Simulation summary

monoclinic Rb2S2O3·H2O (No. 12)
functional: r2SCAN
mean Bader atomic volume of rubidium: 25.8 Å³
mean Bader atomic volume of hydrogen: 2.7 Å³
mean Bader atomic volume of sulfur: 18.9 Å³
mean Bader atomic volume of oxygen: 17.5 Å³

tetragonal NiAu6Zn (No. 123)
functional: r2SCAN
mean Bader atomic volume of nickel: 11.7 Å³
mean Bader atomic volume of gold: 17.8 Å³
mean Bader atomic volume of zinc: 11.3 Å³

orthorhombic Sr3Mg3Ga8 (No. 71)
functional: r2SCAN
mean Bader atomic volume of strontium: 19.3 Å³
mean Bader atomic volume of magnesium: 12.3 Å³
mean Bader atomic volume of gallium: 26.8 Å³

monoclinic C10H8BrS8 (No. 15)
functional: r2SCAN+rVV10
mean Bader atomic volume of carbon: 9.6 Å³
mean Bader atomic volume of hydrogen: 6.2 Å³
mean Bader atomic volume of sulfur: 22.4 Å³
mean Bader atomic volume of bromine: 42.8 Å³

monoclinic Ba2Ga3Si2 (No. 12)
functional: r2SCAN
mean Bader atomic volume of barium: 28.4 Å³
mean Bader atomic volume of gallium: 24.6 Å³
mean Bader atomic volume of silicon: 24.7 Å³

orthorhombic YScCo2Ga (No. 44)
functional: r2SCAN
mean Bader atomic volume of yttrium: 15.3 Å³
mean Bader atomic volume of scandium: 12.1 Å³
mean Bader atomic volume of cobalt: 19.1 Å³
mean Bader atomic volume of gallium: 20.1 Å³

La2MgPt4Si3 (P-4m2)
functional: r2SCAN
mean Bader atomic volume of lanthanum: 20.5 Å³
mean Bader atomic volume of magnesium: 5.6 Å³
mean Bader atomic volume of platinum: 25.0 Å³
mean Bader atomic volume of silicon: 13.8 Å³

tetragonal MgCoAl5 (No. 123)
functional: r2SCAN
mean Bader atomic volume of magnesium: 5.6 Å³
mean Bader atomic volume of cobalt: 31.0 Å³
mean Bader atomic volume of aluminum: 14.9 Å³

monoclinic La8Ag2C (No. 12)
functional: r2SCAN
mean Bader atomic volume of lanthanum: 32.6 Å³
mean Bader atomic volume of silver: 35.1 Å³
mean Bader atomic volume of carbon: 18.9 Å³

HfP2S8 (P-4n2)
functional: r2SCAN+rVV10
mean Bader atomic volume of hafnium: 11.9 Å³
mean Bader atomic volume of phosphorus: 9.9 Å³
mean Bader atomic volume of sulfur: 30.0 Å³

trigonal Ba2In6Sn (No. 164)
functional: r2SCAN
mean Bader atomic volume of barium: 29.5 Å³
mean Bader atomic volume of indium: 30.0 Å³
mean Bader atomic volume of tin: 32.8 Å³

NbFeAs (Pnma)
functional: r2SCAN
mean Bader atomic volume of niobium: 14.5 Å³
mean Bader atomic volume of iron: 11.7 Å³
mean Bader atomic volume of arsenic: 17.8 Å³

monoclinic Pd5Cu2Au4 (No. 12)
functional: r2SCAN
mean Bader atomic volume of palladium: 15.2 Å³
mean Bader atomic volume of copper: 11.4 Å³
mean Bader atomic volume of gold: 17.3 Å³

CuS (F-43m)
functional: r2SCAN
mean Bader atomic volume of copper: 12.5 Å³
mean Bader atomic volume of sulfur: 21.9 Å³

Ag4Ge2Te5 (R-3m)
functional: r2SCAN+rVV10
mean Bader atomic volume of silver: 22.7 Å³
mean Bader atomic volume of germanium: 19.8 Å³
mean Bader atomic volume of tellurium: 33.2 Å³

Ta3Ru (Immm)
functional: r2SCAN
mean Bader atomic volume of tantalum: 15.9 Å³
mean Bader atomic volume of ruthenium: 19.5 Å³